Calculated properties

With r2SCAN, we obtain for LiLaSbAs (P4/nmm) a density of 5.90 g/cm^3, an energy relative to competing phases of 5 meV atom⁻¹, an E_coh per atom of 3.89 eV per atom and a N(E_F) of 0.06 per eV per atom.
Calculations on BiCdF6 (P4_2/m) with r2SCAN yield a density of 6.77 g/cm^3, an energy relative to competing phases of 30 meV atom⁻¹, an E_coh per atom of 3.36 eV per atom and a N(E_F) of 0.18 per eV per atom.
With r2SCAN, we obtain for CoAlSi (I4/mmm) a density of 4.76 g/cm^3, an energy relative to competing phases of 31 meV atom⁻¹, an E_coh per atom of 4.73 eV per atom and a N(E_F) of 0.25 per eV per atom.
Calculations on CePd2P2 (I4/mmm) with r2SCAN yield a density of 8.03 g/cm^3, an E_coh per atom of 4.85 eV per atom and a N(E_F) of 0.37 per eV per atom.
With r2SCAN, we obtain for CsC2N3 (P-62m) a density of 3.35 g/cm^3 and an E_coh per atom of 5.28 eV per atom.
Calculations on Na2PdF4 (P2_1/c) with r2SCAN yield a density of 4.04 g/cm^3, an energy relative to competing phases of -34 meV atom⁻¹ and an E_coh per atom of 3.73 eV per atom.
Calculations on LiBO (Imma) with PBE yield a density of 2.46 g/cm^3, an energy relative to competing phases of 585 meV atom⁻¹, an E_coh per atom of 4.85 eV per atom and a N(E_F) of 0.01 per eV per atom.
With r2SCAN, we obtain for MgBe3O4 (P6_3mc) a density of 3.00 g/cm^3 and an E_coh per atom of 5.93 eV per atom.
With r2SCAN, we obtain for Ra2ZrSe4 (I4/mmm) a density of 6.19 g/cm^3, an energy relative to competing phases of -10 meV atom⁻¹ and an E_coh per atom of 4.69 eV per atom.
In experiments on Na2Se (Fm-3m), the density is 2.625 g/cm³ (283 K) and a = 6.823 Å (antifluorite). Calculations on antifluorite Na2Se with PBEsol yield a density of 2.664 g/cm^3, a mean nearest-neighbour (NN) spacing of 2.935 Å, a lattice constant a of 6.779 Å and an average Se-site bond length (8 nearest neighbors) of 2.935 Å.
Calculations on LiAgBr2 (P4/mmm) with r2SCAN yield a density of 4.93 g/cm^3, an energy relative to competing phases of 22 meV atom⁻¹ and an E_coh per atom of 2.85 eV per atom.
With r2SCAN, we obtain for SrMg2P2 (P-3m1) a density of 2.83 g/cm^3, an energy relative to competing phases of -126 meV atom⁻¹ and an E_coh per atom of 3.55 eV per atom.
Calculations on KNaCoFe2O5 (P2_1) with r2SCAN yield a density of 3.76 g/cm^3, an energy relative to competing phases of 70 meV atom⁻¹ and an E_coh per atom of 4.63 eV per atom.
Calculations on LuAgOSe (Pcca) with r2SCAN+D4 yield a density of 8.92 g/cm^3.
With r2SCAN+D4, we obtain for Hg3AsSe4I (P6_3mc) a density of 6.47 g/cm^3.
Calculations on CaAu2GaAs (I4mm) with r2SCAN yield a density of 9.33 g/cm^3, an energy relative to competing phases of 115 meV atom⁻¹, an E_coh per atom of 3.51 eV per atom and a N(E_F) of 0.27 per eV per atom.
When ZrCl3 (hexagonal) is measured, the density is 3 g/cm³. With r2SCAN+rVV10, we obtain for ZrCl3 (Cmcm) a density of 3.43 g/cm^3, an energy relative to competing phases of 48 meV atom⁻¹ and an E_coh per atom of 4.55 eV per atom.
Calculations on ordered Zr1.5Ti0.5Rh (Fmm2) with r2SCAN yield a density of 7.62 g/cm^3, an E_coh per atom of 5.98 eV per atom and a N(E_F) of 0.93 per eV per atom.
With r2SCAN, we obtain for NbH3 (Pm-3n) a density of 6.35 g/cm^3, an energy relative to competing phases of 232 meV atom⁻¹ and a N(E_F) of 0.38 per eV per atom.
With r2SCAN+rVV10, we obtain for ordered TiI0.5Br1.5 (Pmn2_1) a density of 4.55 g/cm^3, an energy relative to competing phases of 16 meV atom⁻¹ and an E_coh per atom of 3.86 eV per atom.
As measured, SrTl (Pm-3m) has a = 4.024 Å (CsCl type). Calculations on SrTl (Pm-3m) with PBEsol yield a density of 7.497 g/cm^3, a mean nearest-neighbour (NN) spacing of 3.476 Å, a lattice constant a of 4.014 Å and an average Sr-site bond length (8 nearest neighbors) of 3.476 Å.
With r2SCAN, we obtain for Ca2Lu2O5 (C2/m) a density of 6.44 g/cm^3, an energy relative to competing phases of 54 meV atom⁻¹ and an E_coh per atom of 6.52 eV per atom.
Calculations on Na3Li4Cu2Br11 (P-1) with r2SCAN yield a density of 3.56 g/cm^3, an energy relative to competing phases of 47 meV atom⁻¹ and an E_coh per atom of 2.92 eV per atom.
Experiment gives SiAs (C2/m) a density of 3.76 g/cm³. Calculations on SiAs (P6_3/mmc) with r2SCAN yield a density of 3.57 g/cm^3, an energy relative to competing phases of 16 meV atom⁻¹ and an E_coh per atom of 3.88 eV per atom.